{"compound": "monoclinic Sc2InGaN4", "space_group": "No. 10", "system": "(001)-plane biaxial strain: +1.6%", "method": "HSE06", "calculated band gap [eV]": 2.63}
{"compound": "Rb2KIrO6", "space_group": "Fm-3m", "method": "HSE06", "calculated band gap [eV]": 1.45}
{"compound": "monoclinic BiZnF5", "space_group": "No. 15", "method": "HSE06", "calculated band gap [eV]": 5.40}
{"compound": "tetragonal LaCoIrGe2", "space_group": "No. 119", "method": "r2SCAN", "calculated band gap [eV]": 0.00}
{"compound": "orthorhombic Mn2OF3", "space_group": "No. 62", "method": "HSE06", "calculated band gap [eV]": 2.66}
{"compound": "orthorhombic Pd2IrS2", "space_group": "No. 72", "method": "HSE06", "calculated band gap [eV]": 0.00}
{"compound": "monoclinic Ba2Cu3VS6", "space_group": "No. 15", "method": "r2SCAN", "calculated band gap [eV]": 0.80}
{"compound": "monoclinic C10H9BrClNO2", "space_group": "No. 4", "system": "at 4 gigapascals", "method": "r²SCANh", "calculated band gap [eV]": 4.63}
{"compound": "rhombohedral Rb3Cu3As2", "space_group": "No. 166", "method": "HSE06", "calculated band gap [eV]": 2.09}
{"compound": "Al3B28", "space_group": "P1", "method": "HSE06", "calculated band gap [eV]": 0.00}
{"compound": "rhombohedral AgNCO", "space_group": "No. 160", "method": "GW (G0W0 from r²SCAN)", "calculated band gap [eV]": 4.11}
{"compound": "monoclinic Ag2HgI3Br", "space_group": "No. 8", "method": "HSE06", "calculated band gap [eV]": 2.09}
{"compound": "ZrCo2Ge3", "space_group": "I4/mmm", "method": "PBEsol+DMFT", "calculated band gap [eV]": 0.00}
{"compound": "monoclinic Ba2Pd6PtP", "space_group": "No. 12", "method": "r2SCAN", "calculated band gap [eV]": 0.00}
{"compound": "hexagonal Ag3In", "space_group": "No. 194", "method": "PBEsol", "calculated band gap [eV]": 0.00}
{"compound": "monoclinic AlMoO3(PO4)", "space_group": "No. 4", "method": "r²SCAN+rVV10", "calculated band gap [eV]": 3.37}